yttrium nickel iodide Y2Ni2I (space group P6_3/mmc) | DFT (r2SCAN) | cell volume per atom: 23.2 Å^3/atom